Simulation summary

r²SCAN+rVV10 predicts that SrPrCuSe3 (Pnma) has a quadrupole coupling size (Cu) of 4.51 MHz and a highest NQR line (Cu) of 2.27 MHz.
r²SCAN+rVV10 gives RbHBrF (Cm) a quadrupole coupling size (H) of 0.194 MHz, a highest NQR line (H) of 0.147 MHz, a field gradient Vzz (Br) of 10.5 ×10²¹ V/m², a field gradient's asymmetry (Br) of 0.21, a quadrupole coupling size (Br) of 78.6 MHz and a highest NQR line (Br) of 39.6 MHz.